First-principles data

## CsMn2SbS (Cmcm)
r2SCAN+rVV10 results
unit cell volume (Z = 4): 564.0 Å³

## Ti<sub>2</sub>Ta<sub>2</sub>C<sub>3</sub> (#160)
optPBE-vdW results
unit cell volume (hexagonal axes, 21 atoms): 255.0 Å³

## Rh<sub>3</sub>HfB (#221)
r2SCAN meta-GGA results
unit cell volume: 68.75 Å³
number of formula units Z: 1

## AlNa<sub>3</sub>P<sub>2</sub> (#72)
r2SCAN meta-GGA results
unit cell volume (Z = 4): 535.4 Å³

## MgLi<sub>2</sub>C<sub>2</sub>O<sub>6</sub> (#166)
PBEsol0 results
unit cell volume (hexagonal axes, 33 atoms): 323.7 Å³

## Hf2PdS6 (P-1)
rev-vdW-DF2 results
unit cell volume: 182.2 Å³
number of atoms in the cell: 9

## Nb<sub>2</sub>CoRbO<sub>7</sub> (#13)
PBE+U results
unit cell volume: 320.1 Å³
number of atoms in the cell: 22

## AlCuRhNi (#216)
r2SCAN meta-GGA results
unit cell volume: 194.7 Å³
number of formula units Z: 4
volume per atom: 12.17 Å³